DFT results

Within PBEsol, lanthanum diantimonide (LaSb2) (space group P21/c) is found to have a unit cell volume of 352.1 Å³ and a number of formula units Z of 4.
tantalum dioxide (TaO2) (space group P21/c) was studied in r2SCAN, where its unit cell volume (12 atoms) equals 139.9 Å³ and its volume per atom equals 11.66 Å³.
SrRh6GeAs3 (space group P-6m2) was studied in r2SCAN, where its conventional cell volume equals 173.6 Å³ and its number of formula units Z equals 1.
Within SevenNet-0 (machine-learned potential), K2Ti2F4Br3Cl (space group I4mm) is found to have a volume of the conventional unit cell (Z = 2) of 557.1 Å³ and a volume per atom of 23.21 Å³.
Within PET-OMat-S (machine-learned potential), Y2MnZnC (space group P4/mmm) is found to have a conventional cell volume (5 atoms) of 91.88 Å³.
LaZnGe (space group P63/mmc) was studied in PET-OMAD-S (machine-learned potential), where its conventional cell volume equals 134.4 Å³, its number of atoms in the cell equals 6 and its volume per atom equals 22.39 Å³.
Ba6In2OF (space group Fm-3m) was studied in r²SCAN+rVV10, where its volume of the conventional unit cell equals 1329 Å³ and its number of atoms in the cell equals 40.
Ta2Zr (space group C2/m) was studied in HSE06, where its cell volume V (6 atoms) equals 119.1 Å³.
Within r2SCAN, FeO (space group C2/m) is found to have a unit cell volume of 88.88 Å³, a number of formula units Z of 4 and a volume per atom of 11.11 Å³.
Ga3AlN4 (space group P3m1) was studied in SevenNet-0+D3(BJ) (machine-learned potential), where its volume of the conventional unit cell (8 atoms) equals 89.79 Å³.
Ga4AsPSb2 (space group I-4) was studied in PBEsol, where its volume of the unit cell equals 394.4 Å³ and its number of formula units Z equals 2.
Within r2SCAN, Zn4TeSeS2 (space group Cm) is found to have a cell volume V of 359.6 Å³ and a number of atoms in the cell of 16.
Nb5Si2B (space group Fmmm) was studied in PBE, where its volume of the conventional unit cell equals 979.2 Å³ and its number of formula units Z equals 8.
Within rVV10, Sb2S3 (space group P21/c) is found to have a cell volume of 531.6 Å³ and a number of formula units Z of 4.
Within PBEsol, FeAlSi2 (space group Cmcm) is found to have a cell volume (Z = 4) of 204.8 Å³.
Within r²SCAN+D3(BJ)-ATM, MgVGe (space group P4/nmm) is found to have a volume of the conventional unit cell (6 atoms) of 98.32 Å³ and a volume per atom of 16.39 Å³.